tetragonal TiCo8 [I4/mmm]
functional: PET-OMat-S (machine-learned potential)
unit-cell volume: 203.1 Å³
number of atoms in the cell: 18

GeNiSi [F-43m]
functional: DFT-PBEsol
unit-cell volume: 170.3 Å³
number of atoms in the cell: 12
volume per atom: 14.19 Å³

orthorhombic PtZn2Cu [Cmmm]
functional: DFT-r2SCAN
unit-cell volume (Z = 2): 107.8 Å³

rhombohedral HgCd3TeSe3 [R3m]
functional: MACE-MPA-0 (machine-learned potential)
unit-cell volume (hexagonal axes, 24 atoms): 768.6 Å³
volume per atom: 32.03 Å³

Ag5Ni2Sb2O10 [C2/m]
functional: DFT-r2SCAN
unit-cell volume: 525.2 Å³
number of formula units Z: 2
volume per atom: 13.82 Å³

orthorhombic NaCuO2 [Cmcm]
functional: DFT-r2SCAN
unit-cell volume: 183.2 Å³
number of atoms in the cell: 16

K2MnSe2 [Ibam]
functional: DFT-r2SCAN
unit-cell volume (Z = 4): 601.0 Å³

Fe4N3 [P-43m]
functional: DFT-r2SCAN
unit-cell volume: 75.88 Å³
number of formula units Z: 1